We ran r²SCAN+rVV10 on Cr2Te2Se in P63/mmc and found that its formation energy is -0.56 eV atom⁻¹. We ran WC on ZnSc2GeN4 in I-4 (remark: doubtful: it includes the strain energy of another functional's geometry) and found that its formation energy is -0.97 eV atom⁻¹. We ran r2SCAN on NaHg6In in Cmmm, no. 65 and found that its formation energy is -0.10 eV atom⁻¹. We ran r²SCAN+D3(BJ) on C2H3AuClN in P2_1/m, no. 11 and found that its formation energy is -0.11 eV atom⁻¹. We ran LDA on Ga7AlN4P4 in P3m1, no. 156 (remark: doubtful: it includes the strain energy of another functional's geometry) and found that its formation energy is -0.32 eV atom⁻¹. We ran HSEsol on MgSeO4 in Imma, no. 74 and found that its formation energy is -1.47 eV atom⁻¹. When MgSeO4 (phase not stated) is measured, the formation enthalpy is -968.51 kJ/mol (298 K). When MgNi2Ga in P4/mmm, no. 123 is calculated with SCAN, the formation energy is -0.34 eV atom⁻¹. When β-PbO is calculated with optB86b-vdW, the formation energy is -1.19 eV atom⁻¹. As measured, PbO (Pbcm) has a formation enthalpy of -52.07 kcal/mol (yellow, orthorhombic, 298 K). When ScAgAlSn in Pmmm, no. 47 is calculated with LDA, the formation energy is -0.45 eV atom⁻¹. We ran r2SCAN on CeRhPb in P-62m and found that its formation energy is -0.74 eV atom⁻¹. We ran optB88-vdW on HfZrAu2 in P4mm, no. 99 and found that its formation energy is -0.59 eV atom⁻¹. When Ca2BiVO6 in Cmc2_1, no. 36 is calculated with r2SCAN, the formation energy is -2.71 eV atom⁻¹. We ran r²SCAN-L on Fe2CoNiPd4P4 in I-42m, no. 121 and found that its formation energy is -0.50 eV atom⁻¹. When CdLa2VO6 in R-3, no. 148 is calculated with r2SCAN, the formation energy is -2.93 eV atom⁻¹. When DyTaO4 in C2/c is calculated with r2SCAN, the formation energy is -3.58 eV atom⁻¹. We ran GAM on TiMoN in Imma and found that its formation energy is -0.35 eV atom⁻¹. When Si5C in Fmmm is calculated with HSE06 (remark: doubtful: it includes the strain energy of another functional's geometry), the formation energy is 0.51 eV atom⁻¹. We ran r2SCAN on CaNi2Cu in R-3m, no. 166 and found that its formation energy is -0.12 eV atom⁻¹. When La2CuIrO6 in P21/c is calculated with r2SCAN, the formation energy is -2.30 eV atom⁻¹. When Sc2WMo4 in I4/mmm, no. 139 is calculated with r2SCAN, the formation energy is 0.03 eV atom⁻¹. When Ta5NbW in Cm is calculated with PET-OMAD-S (machine-learned potential), the formation energy is -0.03 eV atom⁻¹. When WPt6Zn in P4/mmm is calculated with LDA (remark: doubtful: it includes the strain energy of another functional's geometry), the formation energy is -0.34 eV atom⁻¹. When KC4N3 in P-1 is calculated with PBEsol, the formation energy is 0.13 eV atom⁻¹. When CdSnS2 in P4/mmm, no. 123 is calculated with LDA (remark: doubtful: it includes the strain energy of another functional's geometry), the formation energy is -0.50 eV atom⁻¹.